Laboratory data

[measured] Pb3P2S8 (cubic, P213, 52 atoms per cell): unit cell volume = 1304 Å³, or 25.08 Å³ per atom
[measured] ScCoC2 (P4/nmm, 8 atoms per cell, PbFCl-type or UCoC2-type structure): unit cell volume = 81.07 Å³, or 10.13 Å³ per atom